Computed values

RbKCdCl4 (space group I4mm)
functional: r2SCAN+rVV10
basal-plane hole effective mass: 1.3 m_e
c-axis hole mass mh,c: 16 m_e

K2Sn(NH2)6 (space group R-3)
functional: r²SCAN
basal-plane hole effective mass: 8.8 m_e
c-axis hole mass mh,c: 6.2 m_e

K2Ir(IO3)6 (space group R-3)
functional: r²SCAN
basal-plane hole effective mass: 14 m_e
c-axis hole mass mh,c: 16 m_e

C12H8FeN10 (space group C2/m)
functional: r2SCAN+rVV10
hole eff. mass (b direction): 0.71 m_e
c-axis hole mass mh,c: 13 m_e

C10H10F6N2O4 (space group P21/c)
functional: r2SCAN+rVV10
hole eff. mass (b direction): 2.3 m_e
effective mass of holes at an angle of 21° to [101]: 3.7 m_e

Sr5NpN5 (space group C2)
functional: r²SCAN
[10−1] hole mass: 2.3 m_e
effective mass of holes at an angle of 26° to [101]: 5.4 m_e
hole eff. mass (b direction): 6.5 m_e

FrBe2F5 (space group C2)
functional: r²SCAN
hole eff. mass (b direction): 5.0 m_e
effective mass of holes at an angle of 8° to [10−1]: 7.5 m_e
effective mass of holes at an angle of 6° to [101]: 16 m_e

Sr2YOsO6 (space group P2_1/c)
functional: r²SCAN
hole eff. mass (b direction): 1.8 m_e
hole effective mass along [100]: 2.1 m_e